tetragonal strontium copper silicide (SrCu9Si2) (I41/amd, No. 141) was studied in r2SCAN meta-GGA, where its volume of the conventional unit cell (48 atoms) equals 656.2 Å³. orthorhombic HfAsI (Pmmn, No. 59) was studied in r2SCAN+D4, where its volume of the unit cell (Z = 2) equals 182.5 Å³. Within DFT-LDA, monoclinic Na4H2O2BrCl (Pm, No. 6) is found to have a cell volume V (10 atoms) of 146.1 Å³ and a volume per atom of 14.61 Å³. Within PET-MAD-S 1.6 (machine-learned potential), tetragonal zirconium platinum germanide (ZrPtGe) (P4/nmm, No. 129) is found to have a cell volume V (6 atoms) of 126.2 Å³.